Compound; Space group; Functional; Result
cubic HfNiSi; F4̄3m; DFT (r2SCAN); "volume of the conventional unit cell 190.9 Å³; number of formula units Z 4; volume per atom 15.91 Å³"
tetragonal SrAgBr; P4/nmm; vdW-DF3-opt2; "unit-cell volume (Z = 2) 164.9 Å³; volume per atom 27.49 Å³"
Co3Ni5; P4/mmm; MACE-MPA-0 (machine-learned potential); "volume of the unit cell 87.64 Å³; number of formula units Z 1; volume per atom 10.95 Å³"
B11 TiCu; -; SevenNet-0 (machine-learned potential); unit-cell volume (Z = 2) 57.51 Å³
cubic MgTi₂Ir; Fm3̄m; optPBE-vdW; "volume of the unit cell (16 atoms) 259.0 Å³; volume per atom 16.19 Å³"
AuTe2Se; C2/m; r2SCAN+rVV10; "unit-cell volume 201.8 Å³; number of atoms in the cell 8"
vacancy-ordered double perovskite Cs2SnCl6; Fm-3m; DFT (PBEsol); unit-cell volume (36 atoms) 1112 Å³
monoclinic SnSiGe₃O₉; C2; MACE-MPA-0 (machine-learned potential); "volume of the unit cell 357.2 Å³; number of formula units Z 2; volume per atom 12.76 Å³"
cubic K₂TiRuO₆; Fm3̄m; WC; "unit cell volume 463.7 Å³; number of atoms in the cell 40; volume per atom 11.59 Å³"
rhombohedral BaNiGe₂; R3̄m; DFT (r2SCAN); cell volume (hexagonal axes, 12 atoms) 264.3 Å³
Bi3CrNbO9; P21; PBE+U; "unit-cell volume (Z = 2) 382.2 Å³; volume per atom 13.65 Å³"
tetragonal AgCuCdSiTe₄; I4̄; SevenNet-l3i5 (machine-learned potential); "unit cell volume 487.0 Å³; number of formula units Z 2"
Nd4MnOSe6; P63mc; DFT (r2SCAN); "volume of the conventional unit cell 567.8 Å³; number of atoms in the cell 24"
trigonal VNbC; P3m1; DFT (r2SCAN); "unit-cell volume 37.51 Å³; number of atoms in the cell 3; volume per atom 12.50 Å³"
AgLuS2; I41md; DFT (r2SCAN); "cell volume (Z = 4) 336.5 Å³; volume per atom 21.03 Å³"
Ta2Si; P-3m1; r2SCAN+rVV10; "unit cell volume (Z = 1) 52.40 Å³; volume per atom 17.47 Å³"